Simulation summary

crystal	symmetry	case	theory	electron-phonon coupling λ
TiNb₂B	Pmmn	spin-orbit: if heavy	linear response in r2SCAN	0.95
La₂Pt	R3̄m	-	linear response in r2SCAN	0.718
ScBC	Cmcm	-	linear response in r2SCAN	0.31
Sc₃PbS	Cmcm	-	linear response in r2SCAN	0.57